First-principles data

cubic Hf3Pd4Ge (Im-3m) was studied in r²SCAN, where its cell volume V equals 280.2 Å³ and its number of atoms in the cell equals 16.